Computed values

When a rubidium dopant on a strontium site in strontium stannate (SrSnO3) [Imma] (1 in 6) is calculated with PET-OMat-S (machine-learned potential), the substitution energy is 4.62 eV. We ran DFT-HSE06 on Re substituting for Si in Bi2Si3O9 [P63/m] (1 in 6) (remark: doubtful: two programs disagree under PBEsol) and found that its substitution energy is 6.98 eV. When a selenium dopant on a sulfur site (site 1 of 2) in SrCa5S6 [C2/m] (1 in 18) is calculated with DFT-r2SCAN, the substitution energy is 0.37 eV. We ran DFT-HSE06 on Ge substituting for S in PtS [P42/m] (1 in 16) and found that its substitution energy is 1.87 eV.